Task: estimate the r2SCAN+rVV10 result for Cs2HgCl2F2 (space group I4/mmm).
Answer: number of 5p electrons per cesium atom in filled states 6.0, mean energy of the filled cesium 5p states measured from the valence band edge -6.13 eV, number of 5d electrons per mercury atom in filled states 9.9, mean energy of the filled mercury 5d states measured from the valence band edge -4.76 eV, number of 3p electrons per chlorine atom in filled states 5.7 and mean energy of the filled chlorine 3p states measured from the valence band edge -1.53 eV

Task: estimate the r2SCAN+rVV10 result for Ba3LaS4 (space group P2/c) (at 600 K) (remark: metallic, and in good metals electrons carry most of the heat; the lattice part leaves out scattering by electrons, so may be too high).
Answer: lattice component of thermal conductivity (κ<sub>l</sub>) 3.7 W m⁻¹ K⁻¹, lattice thermal conductivity κ<sub>l</sub> in the absence of isotopic disorder 3.7 W m⁻¹ K⁻¹, lattice contribution to the thermal conductivity with 100 nm grains 2.4 W m⁻¹ K⁻¹, lattice component of thermal diffusivity 2.7 mm²/s, C<sub>V</sub> 1.35 MJ/(m³ K) and heat-capacity-weighted anharmonic linewidth (% of frequency) 3.5

Q: What does mTASK give for ZrSnPtS<sub>6</sub> (space group P3m1, #156)?
A: The calculated E<sub>gap</sub> is 1.33 eV.

Q: What does r2SCAN give for SrPt2As2 (space group P21/c)?
A: The density ρ is 10.41 g/cm³, the E<sub>hull</sub> (compound itself excluded from the hull) is 65 meV/atom, the E<sub>coh</sub> is 4.63 eV atom⁻¹ and the density of states at the Fermi level is 0.56 per eV per atom.

Q: What does r2SCAN give for Ba<sub>3</sub>Ag<sub>2</sub>Zn<sub>3</sub> (space group Cmcm, #63)?
A: The ħω_p (intraband, unscreened) is 2.52 eV, the lowest bare plasma energy over all polarisations is 1.98 eV, the lowest plasmon frequency is 7.51 eV, the localized surface plasmon resonance quality factor −ε<sub>1</sub>/ε<sub>2</sub> at 633 nm is 1.0, the percentage of solar radiation absorbed by an opaque slab is 32 % and the VLT (10 nm film) is 44 %.

Q: What does r2SCAN give for SrZrN<sub>2</sub> (10-17) (space group R-3m, #166) (terminated by a half layer of Sr over N)?
A: The γ<sub>surf</sub> is 1.15 J/m².

Q: What does r2SCAN+rVV10 give for KNaTiBr<sub>6</sub> (space group P312, #149)?
A: The electric field gradient (EFG) V<sub>zz</sub> at potassium nuclei is -0.20 ×10²¹ V/m², the η of the EFG at K is 0.00, the magnitude of C<sub>Q</sub>(K) is 0.293 MHz, the highest nuclear quadrupole resonance frequency of potassium is 0.147 MHz, the electric field gradient (EFG) V<sub>zz</sub> at sodium nuclei is 0.24 ×10²¹ V/m² and the η of the EFG at Na is 0.00.

Q: What does HSE06 give for P on O's site in amorphous Zr2Al2O7 (mean over sites) (remark: this method missed its lab check; a learned potential made the glass)?
A: The vertical level position in the gap measured from E<sub>V</sub>, charge change 0 to +1 is 1.74 eV, the E<sub>CBM</sub> − ε<sub>vert</sub>(0→+1) is 3.53 eV, the vertical level position in the gap measured from E<sub>V</sub>, charge change 0 to -1 is 4.44 eV, the E<sub>CBM</sub> − ε<sub>vert</sub>(0→-1) is 0.83 eV, the vertical level position in the gap measured from E<sub>V</sub>, charge change -1 to 0 is 1.74 eV and the E<sub>CBM</sub> − ε<sub>vert</sub>(-1→0) is 3.54 eV.

Task: estimate the r2SCAN+rVV10 result for MgGeN<sub>2</sub> (magnesium germanium nitride) (space group I-42d, #122) (temperature: 300, grain: 20).
Answer: κ<sub>L</sub>,c(300 K) from DFT (r2SCAN) + phonon BTE 72.48 W m⁻¹ K⁻¹

Task: estimate the r2SCAN result for MnFe5 (space group Amm2).
Answer: number of 3d electrons per manganese atom in filled states 5.8, DOS-weighted average of E − E<sub>F</sub> over occupied Mn 3d states -2.41 eV, number of 3d electrons per iron atom in filled states 6.7 and DOS-weighted average of E − E<sub>F</sub> over occupied Fe 3d states -2.72 eV

Q: What does LDA give for B5As3Sb2 (space group C2)?
A: The hole effective mass m<sub>h</sub>* harmonically averaged over directions is 0.239 m_0.

Task: estimate the r2SCAN+U result for Cs<sub>2</sub>LiCrO<sub>4</sub> (space group Cc, #9).
Answer: conduction-band effective mass 20.00 m_0

Task: estimate the a dielectric-dependent hybrid + SOC result for the β-Al<sub>0.25</sub>In<sub>0.25</sub>Ga<sub>1.5</sub>O<sub>3</sub>/β-AlGaO<sub>3</sub> heterojunction (substrate: β-Ga<sub>2</sub>O<sub>3</sub>(010)) (remark: this method failed a lab check: barrier for holes).
Answer: VBO (β-Al<sub>0.25</sub>In<sub>0.25</sub>Ga<sub>1.5</sub>O<sub>3</sub> − β-AlGaO<sub>3</sub>) -0.00311 eV

Task: estimate the r2SCAN result for Sc2N (space group R-3m).
Answer: lowest principal value of ρ<sub>e</sub>-ph at 300 K from r2SCAN with any correction for spin-orbit interaction 24.07 μΩ·cm

Q: What does r2SCAN give for SrCdO2 (space group P3121) (on the lattice of SrZnO2)?
A: The lowest optical phonon frequency at Γ (imaginary shown as negative) is -80.79 cm^-1, the ε<sub>∞</sub> (isotropic average) is 4.155, the polarization-averaged long-wavelength refractive index is 2.038 and the refractive index difference n<sub>e</sub> − n<sub>o</sub> is -0.009.

Q: What does HSE06 + SOC give for electron transport in CaAuScSe<sub>3</sub> (space group P2<sub>1</sub>/m, #11)?
A: The (S²σ/τ)_max at T = 300 K is 3.1 ×10¹⁰ W/(m K² s), the (S²σ/τ)_max at T = 600 K is 8.2 ×10¹⁰ W/(m K² s) and the (S²σ/τ)_max at T = 900 K is 14 ×10¹⁰ W/(m K² s).

Task: estimate the r2SCAN result for rock-salt silver(I) bromide (space group Fm-3m, #225).
Answer: calculated width of the largest electronic gap close to E<sub>F</sub> 1.293 eV and calculated E<sub>LUMO</sub> − E<sub>HOMO</sub> 1.293 eV
In experiments on it, the band gap is 2.7 eV (rock-salt).

Q: What does r2SCAN+rVV10 with HSE06 band edges give for orthorhombic TiSi(001) on a tetragonal CaWO<sub>4</sub>(112) substrate (remark: this method failed a lab check: a barrier's change between two metals on one substrate)?
A: The Schottky barrier to the conduction band is 0.944 eV and the Schottky barrier to the valence band is 4.64 eV.

Task: estimate the r2SCAN+rVV10 result for Ni<sub>9</sub>In<sub>7</sub>Se<sub>4</sub> (space group R-3m, #166) (remark: the magnetic order is undecided).
Answer: magnetic moment per atom 0.04 Bohr magnetons per atom

Q: What does r2SCAN give for BaSrAu4 (space group Immm)?
A: The E<sub>form</sub> is -0.80 eV atom⁻¹.

Task: estimate the r2SCAN+rVV10 result for Ti<sub>23.7</sub>Zr<sub>9.7</sub>O<sub>66.7</sub> glass (remark: a learned potential made the glass; this method failed its lab check; its conductivities tend to be low).
Answer: κ<sub>AF</sub> at 600 K 1.33 W m⁻¹ K⁻¹

Q: What does HSE06 give for a neutral B vacancy in LaRuCoB2 (space group I-4m2) (25-atom cell, from the pure elements) (remark: doubtful: it includes the strain energy of another functional's geometry)?
A: The defect formation enthalpy ΔH<sub>f</sub> is 3.07 eV.

Task: estimate the r2SCAN + SOC result for ZnGa<sub>4</sub>As<sub>4</sub>S (space group R3m, #160) (remark: The undoped crystal's own electrons and holes change the coefficient by 10 μV/K or more up to 10¹⁸ per cm³ at 900 K, and the second set's often at heavier doping and lower temperature too. Those values hang on the gap, and on giving electrons and holes the same relaxation time. r2SCAN usually makes a gap too narrow. HSE06 gives these bands a gap of 1.32 eV).
Answer: intrinsic conductivity per unit relaxation time (σ/τ) at T = 600 K 0.00027 ×10¹⁸ per Ω m s and intrinsic conductivity per unit relaxation time (σ/τ) at T = 900 K 0.010 ×10¹⁸ per Ω m s

Q: What does r2SCAN give for Mg<sub>3</sub>Au<sub>2</sub>Al (space group Ibam, #72)?
A: The absorption cross section per particle volume (C<sub>abs</sub>/V) for a small sphere immersed in water, 400 to 700 nm is 15 μm²/μm³ and the absorption cross section per particle volume (C<sub>abs</sub>/V) for a small sphere immersed in water, 700 to 1350 nm is 2.0 μm²/μm³.